DFT results

With r2SCAN, we obtain for Zr5CBi3 [P63/mcm] a mean interband ε″ (800–2500 nm) of 34.
Calculations on YHfRu2 [P4/mmm] with r2SCAN yield a mean interband ε″ (800–2500 nm) of 13.
Calculations on La2RuAl3 [P6_3/mmc] with r2SCAN yield a mean interband ε″ (800–2500 nm) of 35.
With r2SCAN, we obtain for Ba2Pd2Cu [C2/c] a mean interband ε″ (800–2500 nm) of 25.
With r2SCAN, we obtain for Ca2Pd6P [R-3m] a mean interband ε″ (800–2500 nm) of 33.
Calculations on Pd8B2Sb [C2/m] with r2SCAN yield a mean interband ε″ (800–2500 nm) of 44.
Calculations on MoAl5 [P6_322] with r2SCAN yield a mean interband ε″ (800–2500 nm) of 17.
Calculations on HfAlSi [Cmcm] with r2SCAN yield a mean interband ε″ (800–2500 nm) of 30.
Calculations on YNi2Al5 [Immm] with r2SCAN yield a mean interband ε″ (800–2500 nm) of 25.
With r2SCAN, we obtain for ZrV6Sn6 [P6/mmm] a mean interband ε″ (800–2500 nm) of 35.
Calculations on Sr5Al5Si [P-6m2] with r2SCAN yield a mean interband ε″ (800–2500 nm) of 23.
With r2SCAN, we obtain for Nb3Ru4Zn [I4/mmm] a mean interband ε″ (800–2500 nm) of 37.
With r²SCAN+U, we obtain for FeCr2IrO8 [Cmmm] a mean interband ε″ (800–2500 nm) of 12.
Calculations on TaCoGa [P-6m2] with r2SCAN yield a mean interband ε″ (800–2500 nm) of 18.